Crystal; Symmetry; Case; Functional; Surface energy γ̄ (mean of top and bottom surfaces) [J m⁻²]; Mean tensile surface stress τ (in-plane average) [N/m]
MgCdSn2As4; I-4; (110) face, terminated by MgSnAs2 over CdSnAs2 and, on the other side, terminated by CdSnAs2 over MgSnAs2; r2SCAN+rVV10; 0.73; 0.6
Cu2SnTe3; Imm2; (101) face, terminated by 2 Cu over Sn and, on the other side, terminated by 2 Te over Te; r2SCAN+rVV10; 0.41; 0.5